DFT results

## WFe5Al2 [No. 139]
r²SCAN results
modulus of rigidity (G): 66.8 GPa
E: 172 GPa
Poisson coefficient: 0.29
mass per unit volume: 8.48 g/cc
bulk modulus −V(∂P/∂V): 131 GPa
universal anisotropic index: 3.4